DFT results

Mg₃Ag₂Bi (space group P4/mmm); r2SCAN; intensity reflection coefficient at 450 nm 76 %; intensity reflection coefficient at 550 nm 84 %; intensity reflection coefficient at 633 nm 83 %; intensity reflection coefficient at 650 nm 82 %
Hf3Bi (space group Cmcm); r2SCAN; intensity reflection coefficient at 450 nm 49 %; intensity reflection coefficient at 550 nm 51 %; intensity reflection coefficient at 633 nm 52 %; intensity reflection coefficient at 650 nm 52 %
ZrCr2Al4 (space group I4/mmm); r2SCAN; intensity reflection coefficient at 450 nm 52 %; intensity reflection coefficient at 550 nm 46 %; intensity reflection coefficient at 633 nm 51 %; intensity reflection coefficient at 650 nm 51 %
LaI₂ (space group I4/mmm); r²SCAN+rVV10; intensity reflection coefficient at 450 nm 13 %; intensity reflection coefficient at 550 nm 13 %; intensity reflection coefficient at 633 nm 15 %; intensity reflection coefficient at 650 nm 16 %
Hf₃TiSb₂P₂ (space group P3m1); r2SCAN; intensity reflection coefficient at 450 nm 43 %; intensity reflection coefficient at 550 nm 44 %; intensity reflection coefficient at 633 nm 45 %; intensity reflection coefficient at 650 nm 46 %
TiRuRhGa (space group F-43m); r2SCAN; intensity reflection coefficient at 450 nm 53 %; intensity reflection coefficient at 550 nm 51 %; intensity reflection coefficient at 633 nm 53 %; intensity reflection coefficient at 650 nm 53 %
SnSe (space group Fmm2); r²SCAN+rVV10; intensity reflection coefficient at 450 nm 57 %; intensity reflection coefficient at 550 nm 51 %; intensity reflection coefficient at 633 nm 51 %; intensity reflection coefficient at 650 nm 51 %
CeCo4B (space group P6/mmm); r2SCAN; intensity reflection coefficient at 450 nm 57 %; intensity reflection coefficient at 550 nm 58 %; intensity reflection coefficient at 633 nm 60 %; intensity reflection coefficient at 650 nm 61 %
W₂MnB₂ (space group P4/mbm); r2SCAN; intensity reflection coefficient at 450 nm 49 %; intensity reflection coefficient at 550 nm 53 %; intensity reflection coefficient at 633 nm 57 %; intensity reflection coefficient at 650 nm 57 %
YGaI (space group P-3m1); r²SCAN+rVV10; intensity reflection coefficient at 450 nm 34 %; intensity reflection coefficient at 550 nm 42 %; intensity reflection coefficient at 633 nm 46 %; intensity reflection coefficient at 650 nm 45 %
Mg3RhAl3Si2 (space group P-62m); r2SCAN; intensity reflection coefficient at 450 nm 50 %; intensity reflection coefficient at 550 nm 54 %; intensity reflection coefficient at 633 nm 55 %; intensity reflection coefficient at 650 nm 54 %
Zr₅Zn₃ (space group P4/mmm); r2SCAN; intensity reflection coefficient at 450 nm 55 %; intensity reflection coefficient at 550 nm 56 %; intensity reflection coefficient at 633 nm 56 %; intensity reflection coefficient at 650 nm 55 %
LaNi₂Pt₃ (space group P6/mmm); r2SCAN; intensity reflection coefficient at 450 nm 60 %; intensity reflection coefficient at 550 nm 60 %; intensity reflection coefficient at 633 nm 65 %; intensity reflection coefficient at 650 nm 65 %
Mg5Pd3Zn (space group P63/mcm); r2SCAN; intensity reflection coefficient at 450 nm 67 %; intensity reflection coefficient at 550 nm 74 %; intensity reflection coefficient at 633 nm 79 %; intensity reflection coefficient at 650 nm 79 %
Mg₈CuAg₂ (space group C2/m); r2SCAN; intensity reflection coefficient at 450 nm 81 %; intensity reflection coefficient at 550 nm 80 %; intensity reflection coefficient at 633 nm 82 %; intensity reflection coefficient at 650 nm 82 %
Ca₂Os₃B₅ (space group C2); r2SCAN; intensity reflection coefficient at 450 nm 38 %; intensity reflection coefficient at 550 nm 37 %; intensity reflection coefficient at 633 nm 37 %; intensity reflection coefficient at 650 nm 36 %
Cu₄Sb (space group I4/m); r2SCAN; intensity reflection coefficient at 450 nm 59 %; intensity reflection coefficient at 550 nm 66 %; intensity reflection coefficient at 633 nm 66 %; intensity reflection coefficient at 650 nm 66 %
Hf₆AuAs₂ (space group P-62m); r2SCAN; intensity reflection coefficient at 450 nm 49 %; intensity reflection coefficient at 550 nm 53 %; intensity reflection coefficient at 633 nm 56 %; intensity reflection coefficient at 650 nm 57 %
Mg₃Ga₈ (space group C2/m); r2SCAN; intensity reflection coefficient at 450 nm 82 %; intensity reflection coefficient at 550 nm 82 %; intensity reflection coefficient at 633 nm 82 %; intensity reflection coefficient at 650 nm 82 %
MgPd₆Ga (space group Cmmm); r2SCAN; intensity reflection coefficient at 450 nm 55 %; intensity reflection coefficient at 550 nm 60 %; intensity reflection coefficient at 633 nm 63 %; intensity reflection coefficient at 650 nm 62 %
SrAu₄Sn₆ (space group I-42m); r2SCAN; intensity reflection coefficient at 450 nm 65 %; intensity reflection coefficient at 550 nm 66 %; intensity reflection coefficient at 633 nm 68 %; intensity reflection coefficient at 650 nm 68 %
La₂RhGa₅ (space group Cmcm); r2SCAN; intensity reflection coefficient at 450 nm 56 %; intensity reflection coefficient at 550 nm 55 %; intensity reflection coefficient at 633 nm 59 %; intensity reflection coefficient at 650 nm 60 %
ZrCoGe₃ (space group Cmmm); r2SCAN; intensity reflection coefficient at 450 nm 50 %; intensity reflection coefficient at 550 nm 50 %; intensity reflection coefficient at 633 nm 53 %; intensity reflection coefficient at 650 nm 53 %
La6In5Al (space group Immm); r2SCAN; intensity reflection coefficient at 450 nm 59 %; intensity reflection coefficient at 550 nm 62 %; intensity reflection coefficient at 633 nm 56 %; intensity reflection coefficient at 650 nm 57 %